When interstitial Co in Hf7As4 (space group C2/m) is calculated with r²SCAN, the binding energy of one added Co atom is -0.23 eV, the volume that one added Co atom takes up is 8.5 Å³ and the change of the cell's net moment with one Co atom added is -2.46 μB.